Computed values

* orthorhombic Sr<sub>2</sub>Ir<sub>3</sub>AuGa<sub>4</sub> [C222, No. 21], Al at the Ga position (AlGa) (site 1 of 3), 1 in 12: PBEsol substitution energy -0.35 eV
* HfFe4Al [F-43m]: LDA density of states within about 0.4 eV of the Fermi level 0.883 states/eV per atom, spin polarisation near the Fermi level -3.61 %, largest spin moment on one atom 1.583 μB
* hexagonal InGaO3 [P63/mmc], +1.5% shear strain between [0001] and [11-20]: r²SCAN static dielectric constant 11.8
* tetragonal La<sub>5</sub>AgIn<sub>4</sub> [P4/mmm, No. 123]: r²SCAN calculated band gap 0.00 eV
* geikielite (magnesium titanate) [R-3, No. 148], no spin: r2SCAN+rVV10 calculated least direct gap 4.08 eV [measured: MgTiO3 (geikielite, R-3): band gap = 3.7 eV]
* monoclinic Co<sub>3</sub>NiB<sub>4</sub> [Pm, No. 6]: r²SCAN mean interband ε2 from 800 to 2500 nm 31
* tetragonal CaCuTeF [P4/nmm, No. 129], +1.5% biaxial strain in the (001) plane, other dimensions held: HSE06 mean distance to the nearest neighbour 2.545 Å, shortest distance from Te to its first shell of neighbours 2.680 Å, longest distance from Te to its first shell of neighbours 2.680 Å
* bismuth selenide (0001) with a zirconium disulfide (0001) overlayer: r2SCAN+rVV10 with HSE06 band edges valence offset (film less substrate) -0.776 eV, conduction offset (film less substrate) 0.674 eV
* tetragonal TaIr<sub>2</sub>Pd [P4/mmm, No. 123], 193Ir Mössbauer spectroscopy: r²SCAN isomer shift against Ir metal (Ir) 0.36 mm/s
* hexagonal Ta<sub>2</sub>RuAl<sub>3</sub> [P6<sub>3</sub>/mmc, No. 194]: PBEsol lowest optical phonon at the zone centre (negative if imaginary) 86.65 cm⁻¹, resistivity from phonons at 300 K (in the basal plane) 56.57 μΩ cm, resistivity from phonons at 300 K (along c) 42.04 μΩ cm, electron-phonon coupling constant λ 0.485, electrons' mean free path at 300 K 3.184 nm
* maricite-type AgMgVO<sub>4</sub>, Mg-on-vanadium antisite defect (Mg<sub>V</sub>): HSE06 transition level above valence band (-1/-2) 1.75 eV, transition level below conduction band (-1/-2) 2.07 eV, transition level above valence band (-2/-3) 2.46 eV, transition level below conduction band (-2/-3) 1.36 eV
* tetragonal AgCuHgGeTe<sub>4</sub> (0 0 1) [I-4, No. 82], outermost layer a half-occupied layer of AgCu, subsurface 2 Te: r2SCAN+rVV10 mean surface energy 0.52 J/m², mean tensile surface stress averaged over directions 0.2 N/m
* Mg2Ag7Sn2 [C2/m]: r²SCAN absorption of a small sphere in water (400 to 700 nm) 15 μm²/μm³, absorption of a small sphere in water (700 to 1350 nm) 4.0 μm²/μm³
* LaI3 [Cmcm], (010) surface, ending in I over 2 I, from the bulk band edges: HSE06 surface ionization energy 6.48 eV
* PdCr2Te4 [Fd-3m]: r2SCAN+rVV10 formation energy -0.37 eV/atom
* reidite (ZrSiO4) [I41/a], Fe substituting for Si, 1 in 8: r²SCAN lattice constant a 4.767 Å, lattice constant c 10.52 Å, mean distance from the doped site to its 4 nearest neighbours 1.775 Å, change in volume per atom 1.036 %
* triclinic CsTlCo<sub>2</sub>Cl<sub>8</sub> [P-1, No. 2]: r2SCAN+U+rVV10 shifted to the HSE06 gap calculated onset above band gap 0.00 eV, onset of direct absorption at 10 per μm 2.07 eV, direct absorption at 589 nm 9.9 per μm, efficiency of an ideal solar cell 0.5 μm thick by direct absorption 22.0 %
* tetragonal SrSm<sub>2</sub>Al<sub>2</sub>O<sub>7</sub> [I4/mmm, No. 139], conduction electrons: r2SCAN + SOC highest power factor over relaxation time (300 K) 3.1 ×10¹⁰ W/(m K² s), highest power factor over relaxation time (600 K) 8.0 ×10¹⁰ W/(m K² s), highest power factor over relaxation time (900 K) 13 ×10¹⁰ W/(m K² s)
* Ni5SiB [P4/mmm]: r²SCAN colour CIELAB (L*) 82, colour CIELAB (a*) -2, colour CIELAB (b*) 3, colour CIELAB (C*) 3
* FrKN4 [I41/amd]: r²SCAN resistivity times mean free path along worst axis 99.3 ×10⁻¹⁶ Ω m², spin polarisation of current 8 %
* monoclinic Y<sub>2</sub>CoGa<sub>3</sub> [Cm, No. 8]: r²SCAN electrons per atom (filled shells, Ga 4p) 2.3, band centre from the Fermi level (filled shells, Ga 4p) -2.63 eV
* tetragonal CuIn<sub>2</sub>PSe<sub>2</sub> (1 0 0) [I-4m2, No. 119], 6.2 Å film: HSE12 surface ionization energy 4.80 eV
* hexagonal La<sub>2</sub>Cu<sub>2</sub>GeSi [P-6m2, No. 187]: r²SCAN reflectance (450 nm) 40 %, reflectance (550 nm) 40 %, reflectance (633 nm) 45 %, reflectance (650 nm) 45 %
* thermessaite (K<sub>2</sub>Al(SO<sub>4</sub>)F<sub>3</sub>), at 300 K: r²SCAN lattice thermal conductivity within one 100 nm grain (a) 0.65 W/(m K), lattice thermal conductivity within one 100 nm grain (b) 0.67 W/(m K), lattice thermal conductivity within one 100 nm grain (c) 1.9 W/(m K)